Compound; Space group; Functional; Result
Sc4TaN5; Immm; r2SCAN; "cell volume V 221.4 Å³; number of atoms in the cell 20"
LaSe₂ (lanthanum diselenide); P2₁/c; HSE06; "unit cell volume 312.6 Å³; number of formula units Z 4"
ZnAuInSe₃; Cm; r²SCAN+rVV10; "unit cell volume (12 atoms) 307.3 Å³; volume per atom 25.61 Å³"
Zr₂Fe₃Al; P6₃/mmc; r2SCAN; "cell volume 183.4 Å³; number of formula units Z 2"
Sc₃Ga₂Al₃As₈; Cmm2; PET-OMAD-S (machine-learned potential); unit-cell volume (32 atoms) 788.0 Å³
Ga₄Sb₃As; Cm; r2SCAN; "volume of the conventional unit cell 436.4 Å³; number of atoms in the cell 16"
CuAl₃; P3̄m1; revTPSS; "cell volume V 58.74 Å³; number of formula units Z 1"
C₁₂H₈N₂Te₄; P1̄; HSE06+D3(BJ); "cell volume V 325.0 Å³; number of atoms in the cell 26; volume per atom 12.50 Å³"
CuPdTe2; C2/m; r2SCAN; cell volume V (16 atoms) 362.9 Å³
NaV2Br6; C2/m; r²SCAN+U+rVV10; "conventional cell volume 482.4 Å³; number of atoms in the cell 18; volume per atom 26.80 Å³"
SiGe; P3̄m1; PET-MAD-S 1.6 (machine-learned potential); "volume of the unit cell 85.67 Å³; number of atoms in the cell 4"
CuPtCd₄; P4/mmm; r²SCAN-L; "unit cell volume 129.0 Å³; number of atoms in the cell 6"